r2SCAN+rVV10 run on IrP2O5 (P1, triclinic) finished: unit cell volume (Z = 9) = 871.9 Å³
r2SCAN+rVV10 run on CoRuZrSc (F-43m, cubic) (remark: doubtful: a missing or small moment may come from starting with too little spin, or none) finished: conventional cell volume = 256.4 Å³, number of atoms in the cell = 16
PET-MAD-S 1.6 (machine-learned potential) run on ZnMgSe2 (Pmm2, orthorhombic) finished: volume of the conventional unit cell = 97.91 Å³, number of atoms in the cell = 4
PET-OMat-S (machine-learned potential) run on Ni7CoNb4 (P-3m1, trigonal) finished: volume of the conventional unit cell (12 atoms) = 155.9 Å³
r2SCAN+SOC run on Nb4Ti (C2/m, monoclinic) finished: conventional cell volume = 178.2 Å³, number of atoms in the cell = 10
r²SCAN run on Nb5C4N (R-3m, rhombohedral) finished: volume of the unit cell (hexagonal axes) = 334.9 Å³, number of formula units Z = 3, volume per atom = 11.16 Å³
r²SCAN run on MgAg2Ga6 (P6/mmm) finished: unit cell volume (Z = 1) = 160.3 Å³
revPBE run on CaMg2Ni3H9 (P-3m1) finished: volume of the conventional unit cell = 121.4 Å³, number of atoms in the cell = 15
LDA run on CaPbF4 (P4/mmm) finished: unit cell volume (Z = 1) = 85.95 Å³
r²SCAN run on RuSbP (Pmn21) finished: unit cell volume = 107.5 Å³, number of atoms in the cell = 6
r2SCAN+rVV10 run on C17H13BrClNO (P-1, triclinic) finished: cell volume V (68 atoms) = 684.8 Å³, volume per atom = 10.07 Å³
HSE run on Au4NbMg3 (P4/mmm, tetragonal) finished: unit cell volume = 139.9 Å³, number of atoms in the cell = 8
BEEF-vdW run on In2Au (Fm-3m, cubic) finished: cell volume V = 315.4 Å³, number of formula units Z = 4
GGA-PBEsol run on B1 PbS finished: unit-cell volume = 205.6 Å³, number of formula units Z = 4
r²SCAN run on NaAsSe2 (R-3m, rhombohedral) finished: cell volume (hexagonal axes, 12 atoms) = 276.6 Å³
GGA-PBEsol run on Sn3Ge2Si (P3m1, trigonal) finished: unit-cell volume = 168.4 Å³, number of formula units Z = 1